Simulation summary

[r²SCAN] hexagonal As1 Bi2 Sc6 (P6̄2m, no. 189): DOS(E_F) = 0.55 per eV per atom
[r2SCAN+U] tetragonal Ba1 Mn2 O6 Pr1 (P4/mmm, no. 123): DOS(E_F) = 0.094 per eV per atom
[r2SCAN+rVV10] monoclinic Ba1 Sb2 (P2₁/m, no. 11): DOS(E_F) = 0.080 per eV per atom
[r²SCAN] monoclinic As4 Hf1 Pd4 Ti1 Zr1 (Pm, no. 6): DOS(E_F) = 0.14 per eV per atom
[r²SCAN] cubic O4 Pt3 Sr1 (Pm3̄n, no. 223): DOS(E_F) = 0.13 per eV per atom
[r²SCAN] tetragonal Pt2 Ru1 Y3 (P4/mmm, no. 123): DOS(E_F) = 0.41 per eV per atom
[r2SCAN+rVV10] rhombohedral Ba1 Hf4 Se8 (R3̄m, no. 166): DOS(E_F) = 0.32 per eV per atom
[r2SCAN+rVV10] rhombohedral Sb8 Sn3 (R3̄m, no. 166): DOS(E_F) = 0.20 per eV per atom